DFT results

Hf2Nb2In in P4/nmm by PBEsol -> shear modulus μ 36 GPa, Young's modulus E 99 GPa
C8H20AuClN4O2 in C2/c by r²SCAN+rVV10 -> average Bader volume of N 13.6 Å³, average Bader volume of H 5.1 Å³, average Bader volume of Au 31.8 Å³, average Bader volume of C 7.8 Å³, average Bader volume of O 16.1 Å³, average Bader volume of Cl 32.8 Å³
GdIn17SnSe8S9 in P3m1 by r²SCAN+rVV10 -> ρ 4.66 g cm⁻³, energy above the lowest-energy combination of other phases 190 meV/atom, atomization energy per atom 3.40 eV atom⁻¹
Sr8AuP5 in I-4 by r²SCAN+rVV10 -> formation energy from the elements -1.24 eV atom⁻¹
BiIn2Te4 in P4/nnc, p-type conduction by HSE06 + SOC -> thermopower S with 1e+18 carriers/cm³ at 600 K 588 μV K⁻¹, thermopower S with 1e+19 carriers/cm³ at 600 K 390 μV K⁻¹, thermopower S with 1e+20 carriers/cm³ at 600 K 198 μV K⁻¹, thermopower S with 1e+21 carriers/cm³ at 600 K 55 μV K⁻¹
potassium cyanamide in C2/m by r2SCAN -> electron polaron coupling constant α 3.70, electron polaron binding energy 148 meV, e⁻ polaron eff. mass 1.6 m_e, αh 9.75, mean polar LO phonon energy 38 meV
LiBiCl4 in Cmmm by HSE06 -> computed band gap 3.34 eV
Sc2Rh3In2 in R-3m by r2SCAN -> ωp 4.11 eV, Fermi velocity vF (rms) 5.10 ×10⁵ m/s, interconnect figure of merit ρλ 16.3 ×10⁻¹⁶ Ω m², min. plasma freq. 4.09 eV, maximum plasma energy ħω_p 4.12 eV, ρλ product along the best axis 16.0 ×10⁻¹⁶ Ω m²